First-principles data

- Co₃Mn₅ (Cmmm): r2SCAN+rVV10 net magnetic moment 1.75 μB per atom
- K2Co(NO2)2Cl2 (P-1): r2SCAN+U net magnetic moment 0.00 μB per atom
- Au₂La₂Pd₁₅ (R3̄m): r²SCAN net magnetic moment 0.00 μB per atom
- AgIn₃Te₅ (R3): r2SCAN+rVV10 net magnetic moment 0.00 μB per atom
- BaGaN (C2/m): r²SCAN net magnetic moment 0.00 μB per atom
- HfPd2Au3 (C2/m): r²SCAN net magnetic moment 0.00 μB per atom
- Cs2Lu4Ga4Hf4O21 (P3): r2SCANh net magnetic moment 0.00 μB per atom
- AgI₆Np (C2/m): r2SCAN+rVV10 net magnetic moment 0.00 μB per atom
- CdCsGdSe₃ (Cmcm): revPBE+D3 (remark: in its own antiferromagnetic order) net magnetic moment 0.00 μB per atom
- ErTe₂Tl (R3̄m): r2SCAN+rVV10 (remark: 4f moments left out) net magnetic moment 0.00 μB per atom
- CaLa₂Y₆ (P1̄): r²SCAN net magnetic moment 0.00 μB per atom
- GeHfRu₄Zn₂ (P4/mmm): r²SCAN net magnetic moment 0.14 μB per atom
- AuNb₃ (Pm3̄m): r²SCAN net magnetic moment 0.00 μB per atom
- Co₆Ge₂Si (P6̄2m): HSE12 net magnetic moment 1.25 μB per atom
- CaNbO₆Sr₂ (C2/m): r²SCAN net magnetic moment 0.10 μB per atom
- S₂Se₂TaV (R3m): rev-vdW-DF2 net magnetic moment 0.13 μB per atom
- MnPt4Ni3 (I4/mmm): GGA-PBEsol net magnetic moment 0.70 μB per atom
- Ba₂CsO₆Pu (P2₁/c): r²SCAN net magnetic moment 0.10 μB per atom
- LaPd (Pm3̄m): r²SCAN net magnetic moment 0.00 μB per atom
- CuO₅Se₂ (Pbcn): r2SCAN+U net magnetic moment 0.00 μB per atom
- cubic SnTe: GGA-PBEsol net magnetic moment 0.00 μB per atom
- Bi₂O₇W (Pc): r2SCAN+rVV10 net magnetic moment 0.00 μB per atom
- fluoro-tremolite Ca₂F₂Mg₅O₂₂Si₈: r²SCAN net magnetic moment 0.00 μB per atom
- Ti6NbPd5 (Immm): r²SCAN net magnetic moment 0.00 μB per atom